Crystal, Space group, Theory, Result
KCaPdSb, No. 62, r2SCAN, unit cell volume 454.1 Å³; number of atoms in the cell 16
V5NiGe2, No. 140, PBEsol, conventional cell volume (Z = 4) 413.8 Å³; volume per atom 12.93 Å³
Sr2Au, No. 225, PET-OMAD-S (machine-learned potential), unit cell volume (12 atoms) 427.6 Å³
Sb2Se2S, Pnma, r2SCAN+rVV10, volume of the conventional unit cell (Z = 4) 543.8 Å³
Mg7Ni16SnO32, I-42m, r2SCAN+U, unit-cell volume 1135 Å³; number of atoms in the cell 112
KMg2Be5P5, No. 194, r2SCAN+rVV10, conventional cell volume (Z = 2) 413.9 Å³
Hf8Pt, No. 139, PBEsol, cell volume V (Z = 2) 365.3 Å³
Heusler SmCu2In, -, r2SCAN, unit-cell volume 296.6 Å³; number of formula units Z 4; volume per atom 18.54 Å³
KZn4As3, No. 123, PET-OMAD-S (machine-learned potential), conventional cell volume (8 atoms) 168.9 Å³
MgPd2Sb, No. 71, PBEsol, unit cell volume 134.4 Å³; number of atoms in the cell 8; volume per atom 16.80 Å³
Ba2PtGa, No. 160, r2SCAN, "cell volume (hexagonal axes, 12 atoms) 469.0 Å³"
zirconium triselenide (ZrSe3), No. 11, GFN1-xTB (tight binding), conventional cell volume (8 atoms) 175.8 Å³